Computed values

HSE06 run on Ba2CaSnTe4 (P2/m) finished: unit cell volume (8 atoms) = 303.7 Å³
r2SCAN run on hexagonal GaZnLa2I (P-6m2, hexagonal) finished: unit cell volume (Z = 1) = 142.2 Å³
PBEsol run on orthorhombic HgLiRbTe2 (Cmme, orthorhombic) finished: unit cell volume = 665.6 Å³, number of atoms in the cell = 20
r2SCAN run on monoclinic Zn2CdMgO4 (Pm, monoclinic) finished: unit cell volume (8 atoms) = 103.2 Å³
PBE run on hexagonal PtRe3 (P63/mmc, hexagonal) finished: unit cell volume = 119.6 Å³, number of formula units Z = 2
r2SCAN run on orthorhombic W2TaZrSi2 (Fmm2, orthorhombic) finished: unit cell volume (24 atoms) = 378.6 Å³
optB88-vdW run on hexagonal Hf3WTe8 (P-6m2, hexagonal) finished: unit cell volume = 368.1 Å³, number of atoms in the cell = 12
B3LYP run on cubic barium hexaboride (Pm-3m, cubic) finished: unit cell volume = 78.54 Å³, number of atoms in the cell = 7, volume per atom = 11.22 Å³
r2SCAN run on orthorhombic ZrSiSb (Pnma, orthorhombic) finished: unit cell volume (Z = 4) = 247.1 Å³
PBEsol run on triclinic Al2Ag3Co2 (P-1, triclinic) finished: unit cell volume (Z = 1) = 97.77 Å³
PBEsol run on tetragonal InRbS2 (I-42d, tetragonal) finished: unit cell volume = 474.4 Å³, number of atoms in the cell = 16
r2SCAN run on Ba2PtAu6Zn (C2/m) finished: unit cell volume (20 atoms) = 486.6 Å³